DFT results

DFT (r2SCAN) predicts that Ba<sub>3</sub>SrFe<sub>2</sub>S<sub>9</sub> in P3m1, trigonal (remark: not the ground state) has a unit cell volume (Z = 1) of 385.7 Å³. DFT (r2SCAN) predicts that Ba2PtAg in P-3m1 has a unit cell volume of 293.5 Å³ and a number of atoms in the cell of 8. DFT (r2SCAN) gives NaBi<sub>3</sub>O<sub>4</sub>I<sub>2</sub> in Amm2, orthorhombic a unit cell volume (20 atoms) of 431.4 Å³ and a volume per atom of 21.57 Å³. MACE-MPA-0 (machine-learned potential) gives Cu2InGaO4 in P-3m1 a unit cell volume of 103.6 Å³, a number of atoms in the cell of 8 and a volume per atom of 12.95 Å³. DFT-PBEsol gives Zr4GeAs7 in Pm a unit cell volume of 222.9 Å³ and a number of atoms in the cell of 12. DFT (r2SCAN) predicts that LiCaAs in Pnma, orthorhombic has a unit cell volume of 245.6 Å³ and a number of atoms in the cell of 12. MEAM (force field) gives CoCu<sub>3</sub> in Cmmm, orthorhombic a unit cell volume (8 atoms) of 94.07 Å³. PET-OMAD-S (machine-learned potential) predicts that LaMoN<sub>3</sub> in Ama2, orthorhombic has a unit cell volume (20 atoms) of 334.7 Å³.